## TiNb$_3$Ni$_{12}$ [#25]
r²SCAN results
volume per atom: 12 Å3/atom

## Cs$_3$Dy$_3$ZrS$_8$ [#166]
r2SCAN+rVV10 results
density of states effective mass for electrons: 0.62 m_0
N$_c$ at 300 K: 1.2e+19 per cm³
energy separation to the next conduction band: 0.26 eV
hole effective mass: 0.88 m_0
m$_h$* (DOS): 2.1 m_0
effective density of states for holes at T = 300 K: 7.6e+19 per cm³

## Ca$_2$GaAl$_7$ [#99]
r²SCAN results
Bader partial charge averaged over Ca sites: 1.38 e
Bader partial charge averaged over Ga sites: -2.21 e

## C10H8N6O7 [P-1]
r2SCAN+rVV10 results
E$_{hull}$: 488 meV/atom
E$_{coh}$ per atom: 4.83 eV/atom
crystallographic density D$_x$: 1.79 g/cm3

## RbAu4Ga4 [I4/m]
r²SCAN results
5d-projected local density of states at the Fermi level per eV per gold atom: 0.041
4s-projected local density of states at the Fermi level per eV per gallium atom: 0.023
4p-projected local density of states at the Fermi level per eV per gallium atom: 0.25

## Co$_4$Al$_5$Si [#12]
r²SCAN results
reflectance at a wavelength of 450 nm: 29 %
reflectance at a wavelength of 550 nm: 46 %
reflectance at a wavelength of 633 nm: 53 %
reflectance at a wavelength of 650 nm: 55 %

## Al$_2$SiTe [#122]
r2SCAN+rVV10 results
volume per atom: 26 Å3/atom

## BaMgPF [#129]
r²SCAN results
crystallographic density D$_x$: 3.96 g/cm3
decomposition energy ΔE$_d$ (compound minus competing phases): -30 meV/atom
E$_{coh}$ per atom: 4.31 eV/atom

## BaAgAu2Si [P4/mmm]
r²SCAN results
C$_{abs}$/V of a small sphere in water (400–700 nm): 23 μm²/μm³
C$_{abs}$/V of a small sphere in water (700–1350 nm): 9.0 μm²/μm³

## K2LiAgF6 [Fm-3m]
r²SCAN results
largest sphere-integrated spin magnetic moment: 0.95 μ_B

## Ca$_2$PtNi$_3$ [#166]
MACE-MPA-0 (machine-learned potential) results
bulk modulus K: 94 GPa

## Rb$_3$RhF$_6$ [#2]
DD-RSH-CAM results
calculated width of the largest electronic gap close to E$_F$: 9.701 eV
calculated gap between the highest occupied and lowest unoccupied levels: 9.701 eV

## Cs$_3$Co$_2$F$_9$ [#15]
r2SCAN+U results
volume per atom: 18 Å3/atom

## CuAu$_5$Al$_4$ [#71]
r²SCAN results
g(E$_F$): 0.23 per eV per atom

## YOF [P21/c], Mg on Y's site, in the growth that favours it most
r2SCAN with HSE06 band edges results
E$_{form}$ at the VBM (q = 0): 2.61 eV
E$_{form}$ at the VBM (q = -1): 3.81 eV

## Zn$_2$GeAs$_4$ [#62]
r²SCAN results
effective mass of holes in the b direction: 0.44 m_0
hole effective mass along the c axis: 0.53 m_0
effective mass of holes in the a direction: 0.78 m_0

## Cu$_2$ZnSnS$_4$ [#31], point defect O$_{S}$ (site 3 of 3), 1/16 substitution
SOGGA results
remark: doubtful: it includes the strain energy of another functional's geometry
substitutional energy: -0.5 eV

## C$_{12}$H$_{28}$N$_4$O$_2$P$_2$ [#2]
HSE06 results
calculated band gap: 4.0 eV

## c-Si, (Sn$_{Si}$ + V$_{Si}$) complex
r²SCAN results
remark: at or just beyond a band edge in HSE06
(2+/1+) double donor level above the valence band: -0.17 eV

## HfZrO$_2$S$_2$ [#4], point defect P$_{S}$
the study of a defect (r2SCAN, against HSE06's band edges) results
mid-gap defect formation energy in the most favourable chemical-potential limit: 1.62 eV

## C$_{24}$H$_{26}$Co [#2]
r2SCAN+rVV10 results
effective electron mass along a direction 4° from [010]: 3.2 m_0
electron effective mass along an axis tilted 4 degrees from [10$\bar{1}$]: 7.2 m_0
electron effective mass along an axis tilted 16 degrees from [101]: 24 m_0

## FeI3Cl4 [Imm2]
r2SCAN+U+rVV10 results
EFG V$_{zz}$ (Fe): 3.27 ×10²¹ V/m²
electric field gradient asymmetry η at the iron nucleus: 0.91

## ZnFe7Si4O16 [Cm]
r2SCAN+U results
crystallographic density D$_x$: 4.44 g/cm3
decomposition energy ΔE$_d$ (compound minus competing phases): 7 meV/atom

## PdPo$_7$O$_{16}$ [#5]
r²SCAN results
bulk modulus K: 67 GPa